Simulation summary

cubic SrPbAl2O6 (space group No. 225) by PBEsol+D3(BJ) => cell volume V (40 atoms) 419.1 Å³
hcp elemental lithium (space group No. 194) by r2SCAN => cell volume V (2 atoms) 41.97 Å³, volume per atom 20.99 Å³
orthorhombic titanium oxynitrate (space group No. 43) by HSE06 => cell volume V 943.2 Å³, number of atoms in the cell 80, volume per atom 11.79 Å³
monoclinic Pd3Cu2Ga4 (space group No. 12) by r2SCAN => cell volume V 254.9 Å³, number of formula units Z 2, volume per atom 14.16 Å³
monoclinic TlAsSe2 (space group No. 14) by r2SCAN => cell volume V 1859 Å³, number of formula units Z 16
tetragonal ScIrRu2 (space group No. 123) by LAK => cell volume V (Z = 1) 62.31 Å³
triclinic KAg2GeF8 (space group No. 2) by r2SCAN => cell volume V 175.2 Å³, number of atoms in the cell 12, volume per atom 14.60 Å³
monoclinic BaSrPd4P4 (space group No. 12) by PET-OMAD-S (machine-learned potential) => cell volume V 355.5 Å³, number of formula units Z 2